First-principles data

Boltzmann equation in r2SCAN run on cubic Cs2Ni2O12W3 (P213, No. 198), temperature: 300 finished: mean ratio of phonon line width to phonon frequency at 300 K (DFT-BTE, r2SCAN) = 4.87 %, fractional contribution of intermode tunnelling to κph at T = 300 K from the phonon Boltzmann equation in r2SCAN = 54.21 %
Boltzmann equation in r2SCAN run on cubic Se8V4Zn (F-43m, No. 216), temperature: 300 finished: mean ratio of phonon line width to phonon frequency at 300 K (DFT-BTE, r2SCAN) = 0.97 %, fractional contribution of intermode tunnelling to κph at T = 300 K from the phonon Boltzmann equation in r2SCAN = 1.56 %